First-principles data

formula & space group & system & functional & remark & result \\
\hline
melt-quenched amorphous Ta0.45Te0.55Ox & - & - & r2SCAN+rVV10 & a learned potential made the glass & high-frequency dielectric constant ε∞ 4.35; static relative permittivity 21.9 \\
tetragonal beta-bismuth sesquioxide & - & - & DFT (r2SCAN) & - & me* in the ab plane 0.34 mₑ; effective mass of electrons along the crystallographic c axis 0.42 mₑ \\
orthorhombic Ti4Fe3Co & Pmmm, orthorhombic & - & DFT (r2SCAN) & - & density 6.64 g/cm³ \\
monoclinic Cr2O(PO4) & C2/c, monoclinic & - & r2SCAN+U & - & Néel temperature TN 142 K; magnetic transition temperature (MFA) 399 K; θCW -378 K; magnon bandwidth W 61 meV; spin-wave velocity along the fastest direction 16 km/s; slowest magnon speed 6.7 km/s \\
TiAl3-type VPd3 & - & (1 0 1) surface, terminated by half a layer of Pd, with Pd and V beneath & DFT (r2SCAN) & - & V magnetic moment (topmost sites, within atomic spheres) 1.86 Bohr magnetons \\
orthorhombic Sr2AlInBi4 & Pmma, orthorhombic & 2:2 superlattice & HISS+SOC & doubtful: the k-mesh, or the interpolation on it, may be too coarse & density of states within about 0.4 eV of the Fermi energy 0.413 states/eV per atom \\
tetragonal Nb2IrCu & P4/mmm, tetragonal & - & SevenNet-0 (machine-learned potential) & doubtful: it relaxed to a cell whose proportions differ from the given one's by over 8% & volume per atom 15.6 A^3/atom \\
rhombohedral K3(CO3)F & R-3c, rhombohedral & H interstitial & DD-RSH-CAM & - & (+/-) level relative to the valence band maximum 5.78 eV; (+/-) level's depth below the conduction band minimum 3.46 eV \\